We ran GGA-PBE on CaTi2O4-type magnesium chromite (remark: in its own antiferromagnetic order) and found that its total magnetic moment is 0.00 μB per formula unit. We ran PBEsol+D3(BJ) on Ba₂CuS₃ (space group P-6, hexagonal) (remark: another spin order may be lower) and found that its total magnetic moment is 0.73 μB per formula unit. When Cs₂Co₂O₅ (space group P-43m, cubic) is calculated with r2SCAN+U, the total magnetic moment is 0.00 μB per formula unit. When K₂MoTcO₆ (space group Fm-3m, cubic) is calculated with r2SCAN+U, the total magnetic moment is 0.00 μB per formula unit. When Co₄CuAg (space group P4/mmm, tetragonal) is calculated with SCAN (remark: another spin order may be lower), the total magnetic moment is 7.17 μB per formula unit. We ran GGA-PBEsol on MnCoZn₄ (space group P4/mmm, tetragonal) (remark: another spin order may be lower) and found that its total magnetic moment is 2.5 μB per formula unit. We ran r2SCAN meta-GGA on Hf₁₂Al₄C₉ (space group P-31m, trigonal) and found that its total magnetic moment is 0.00 μB per formula unit. We ran r2SCAN+U+rVV10 on RbCu₃O₄ (space group P4/mmm, tetragonal) and found that its total magnetic moment is 0.00 μB per formula unit.